compound	symmetry	theory	remark	result
SiO2	Cc	WC	-	volume of the conventional unit cell (24 atoms) 338.1 Å³
CaAuHg3	I4mm	SOGGA11	-	cell volume 256.3 Å³; number of formula units Z 2; volume per atom 25.63 Å³
ScGa	Pnma	MACE-MPA-0 (machine-learned potential)	-	unit cell volume (8 atoms) 160.5 Å³
AgAs3	Pm-3m	PET-OMat-S (machine-learned potential)	-	unit-cell volume (4 atoms) 77.99 Å³
(C6H4O2)(Cl2)	P-1	r²SCAN+D4	-	cell volume (Z = 1) 192.5 Å³; volume per atom 13.75 Å³
TaCo3	Fmmm	HSE06	doubtful	unit-cell volume (Z = 4) 204.9 Å³
BaSr3P2Br2	Cm	r²SCAN+rVV10	-	unit cell volume 523.0 Å³; number of formula units Z 2
InGaBP3	P63mc	r2SCAN	-	conventional cell volume (12 atoms) 228.2 Å³